Simulation summary

r2SCAN+rVV10 predicts that Ca8PdAu5Zn2 in Fmm2 has a volume of the conventional unit cell (64 atoms) of 1586 Å³.
r2SCAN gives C11b NbSi2 a volume of the conventional unit cell (Z = 2) of 88.42 Å³ and a volume per atom of 14.74 Å³.
r2SCAN predicts that tetragonal K2I3BrF2 in #107 has a volume of the conventional unit cell of 516.7 Å³, a number of atoms in the cell of 16 and a volume per atom of 32.29 Å³.
r2SCAN predicts that tetragonal Al4Rh5Sc in #123 has a volume of the conventional unit cell (10 atoms) of 138.5 Å³ and a volume per atom of 13.85 Å³.
r2SCAN gives monoclinic Zr4S5 in #12 a volume of the conventional unit cell (Z = 2) of 353.0 Å³.
optPBE-vdW predicts that hexagonal BiSeI in #186 has a volume of the conventional unit cell of 219.7 Å³ and a number of formula units Z of 2.
HSE06 predicts that trigonal Zn3Hg4MgS8 in #156 has a volume of the conventional unit cell of 372.3 Å³ and a number of atoms in the cell of 16.
CHGNet 0.3.0 (machine-learned potential) gives rock-salt GeSe a volume of the conventional unit cell of 181.8 Å³ and a number of formula units Z of 4.
PET-MAD-S 1.6 (machine-learned potential) predicts that monoclinic ordered Ge0.2Si0.8C in #8 has a volume of the conventional unit cell of 213.1 Å³ and a number of atoms in the cell of 20.
r2SCAN predicts that orthorhombic InSc3 in #59 has a volume of the conventional unit cell of 185.6 Å³, a number of atoms in the cell of 8 and a volume per atom of 23.20 Å³.
r2SCAN gives orthorhombic HoGeSi in #63 a volume of the conventional unit cell of 245.0 Å³, a number of formula units Z of 4 and a volume per atom of 20.42 Å³.
PET-OMat-S (machine-learned potential) gives tetragonal Zn2NiSc3 in #123 a volume of the conventional unit cell of 106.7 Å³ and a number of formula units Z of 1.
optB88-vdW gives orthorhombic InSmBa2Se5 in #36 a volume of the conventional unit cell (36 atoms) of 1099 Å³ and a volume per atom of 30.52 Å³.
WC gives trigonal Mg2SrN2 in #164 a volume of the conventional unit cell (5 atoms) of 72.46 Å³.
r2SCANh predicts that trigonal NdGeTaO6 in #149 has a volume of the conventional unit cell (9 atoms) of 115.4 Å³.
rev-vdW-DF2 predicts that hexagonal MoSnSeTe3 in #187 has a volume of the conventional unit cell of 320.5 Å³ and a number of formula units Z of 2.
PBEsol predicts that ZrRuAs in P-62m has a volume of the conventional unit cell (9 atoms) of 144.6 Å³.
r2SCAN gives Ni4As3Se5 in R3 a volume of the conventional unit cell (hexagonal axes) of 610.9 Å³ and a number of formula units Z of 3.
r2SCAN+rVV10 predicts that rhombohedral U3ZnRb2S8 in #160 has a volume of the conventional unit cell (hexagonal axes) of 1335 Å³ and a number of atoms in the cell of 42.
r2SCAN gives monoclinic Bi2Sr2Ra4O11 in #5 a volume of the conventional unit cell of 695.4 Å³ and a number of atoms in the cell of 38.
r2SCAN predicts that MnNiSn in P63/mmc has a volume of the conventional unit cell (6 atoms) of 91.59 Å³.
r2SCAN gives rhombohedral Co3Te8 in #148 a volume of the conventional unit cell (hexagonal axes, 33 atoms) of 775.2 Å³.
r2SCAN+U+rVV10 predicts that orthorhombic VMnCuO4 in #63 has a volume of the conventional unit cell of 321.7 Å³ and a number of atoms in the cell of 28.
CHGNet 0.3.0 (machine-learned potential) gives cubic CoUBa2O6 in #225 a volume of the conventional unit cell of 603.4 Å³, a number of atoms in the cell of 40 and a volume per atom of 15.08 Å³.